Computed values

RuNi$_{2}$Y$_{6}$ (Immm, orthorhombic) by r2SCAN => partial DOS of Y 4d states at E$_{F}$ per eV and Y atom 0.92, partial DOS of Ni 3d states at E$_{F}$ per eV and Ni atom 0.49, partial DOS of Ru 4d states at E$_{F}$ per eV and Ru atom 0.39